[DFT-r2SCAN] hexagonal tungsten molybdenum titanium carbide WMoTiC₃ in P6̄, no. 174: formation energy = -0.17 eV/atom
[r2SCAN+U shifted to the HSE06 gap] monoclinic iron tantalum oxide FeTaO₄ in P2/c, no. 13: optical absorption edge at 1 μm⁻¹ (direct transitions only) = 3.73 eV, calculated offset of the absorption onset above the band gap = 0.09 eV, optical absorption edge at 10 μm⁻¹ (direct transitions only) = 4.08 eV, optical absorption coefficient for vertical transitions at a wavelength of 589 nm = 0.00 per μm, η_max of an ideal 0.5 μm thick solar cell (direct transitions only) = 0.5 %
[DFT-r2SCAN] ScInO3 in R-3, self-trapped electron (remark: no self-trapped carrier was found): polaron binding energy = 0.00 eV
[DFT-r2SCAN] orthorhombic RbSbF₄ in Ama2, no. 40: shear modulus G = 9 GPa, Young's modulus E = 23 GPa
[DFT-r2SCAN] rhombohedral Ca-Ni-Cu compound Ca₃Ni₇Cu₂ in R3̄m, no. 166 (remark: metallic, and in good metals electrons carry most of the heat): bulk modulus divided by modulus of rigidity = 2.24, longitudinal wave speed c_L = 5.31 km/s, shear wave velocity = 2.81 km/s, Debye velocity = 3.14 km/s, Debye temperature (Θ_D) = 385 K, κ_ph,min = 1.0 W/(m·K)
[DFT-r2SCAN] tetragonal Ru-Pt-Zn compound RuPt₆Zn in P4/mmm, no. 123: atomic volume = 15.0 Å³/atom
[r2SCAN+rVV10 with HSE06 band edges] rhombohedral ordered Mg₀.₅Cd₀.₅Se in R3m, no. 160, selenium self-interstitial (Seᵢ): number of unpaired electrons (q = +2) = 0.00, number of unpaired electrons (q = +1) = 1, number of unpaired electrons (q = 0) = 0.00
[DFT-HSE06] tetragonal RaFAt in P4/nmm, no. 129, (101) slab, 8.3 Å thick: surface EA = 1.37 eV
[r2SCAN with HSE06 band edges] zinc-blende Ge₀.₅Si₀.₅ in F4̄3m, no. 216, substitutional cobalt on the germanium site (Co_Ge), growth conditions giving the lowest defect formation energy: defect formation energy at the valence band maximum (q = +1) = 2.80 eV, defect formation energy at the valence band maximum (q = 0) = 2.83 eV, defect formation energy at the valence band maximum (q = -1) = 3.28 eV, defect formation energy at the valence band maximum (q = -2) = 4.32 eV, defect formation energy at the valence band maximum (q = -3) = 5.90 eV
[r2SCAN+rVV10 and PBEsol+U] monoclinic vanadium selenide V₂Se₉ in C2/c, no. 15: ε(0) = 13.3
[r2SCAN+rVV10 with HSE06 band edges] tetragonal magnesium indium aluminum telluride MgInAlTe₄ in I4̄, no. 82, antisite magnesium on the indium sublattice (Mg_In), growth conditions giving the lowest defect formation energy (remark: further charges may be stable): formation energy with the Fermi level at midgap = 0.32 eV
[DFT-HSE06] chalcopyrite GaAgSe₂ in I4̄2d, no. 122, uniaxial [110] strain of +1.6%: lowest optical phonon frequency at Γ (imaginary shown as negative) = 30.55 1/cm
[r2SCAN+rVV10] monoclinic gallium tin selenide Ga₄SnSe₇ in Pc, no. 7: density ρ = 4.97 g/cm3, E_hull (compound itself excluded from the hull) = -4 meV per atom, cohesive energy = 3.52 eV/atom; vs experiment: density = 5.009 g/cm³ (monoclinic, single crystal, X-ray density)
[MACE-MPA-0 (machine-learned potential)] MoAu6Zn in P4/mmm (remark: without LO-TO splitting): maximum zone-center phonon frequency (no LO-TO splitting) = 144 1/cm
[DFT-r2SCAN] Fe2Pd3Ag in P4/mmm: reflectivity at 450 nm = 56 %, reflectivity at 550 nm = 60 %, reflectivity at 633 nm = 62 %, reflectivity at 650 nm = 62 %
[DFT-r2SCAN] Y2PdAs2 in P63mc: formation energy = -1.49 eV/atom
[r2SCAN+rVV10 shifted to the HSE06 gap] triclinic C₉H₂₁CuIN₃ in P1̄, no. 2: zero-frequency electronic refractive index = 1.69, electronic part of the relative permittivity (ε_el) = 2.86, RI at 589 nm = 1.72, long-wavelength birefringence = 0.081, birefringence at a wavelength of 589 nm = 0.089, Abbe number = 34
[optPBE-vdW] tetragonal lanthanum iridium platinum phosphide La₂Ir₂Pt₂P₃ in I4̄m2, no. 119, substitutional arsenic on the phosphorus site (As_P) (5-fold site), on 1 of 12 sublattice sites (remark: doubtful: it includes the strain energy of another functional's geometry): energy of substitution = 0.62 eV
[DFT-PBEsol] tetragonal Nb-Mn-Ru compound Nb₅Mn₄Ru in P4/mmm, no. 123: formation energy = -0.17 eV/atom
[DFT-r2SCAN] hexagonal La-Sn compound La₅Sn₃ in P6₃/mcm, no. 193: on-site magnetic moment m_Sn = -0.06 μB
[r2SCAN+D3(BJ)] monoclinic KH₂I in P2₁/m, no. 11: lattice parameter a = 4.866 Å, unit-cell edge length b = 4.989 Å
[DFT-r2SCAN] rhombohedral Hf-Pd-Al compound HfPd₄Al₃ in R3̄m, no. 166: ε″ (interband, 3 eV) = 9.6, ε″ (interband, 5 eV) = 8.0
[r2SCAN+rVV10] Fm-3m Au(111) on P42/nmc ZrO2(100), fit 4 (remark: this method failed a lab check: work of separation): work of separation per unit area = 0.962 J/m2
[DFT-r2SCAN] tetragonal Sr-La-Y-Co compound SrLaY₂Co in P4/mmm, no. 123: largest on-site spin moment (sphere-integrated) = 0.84 μB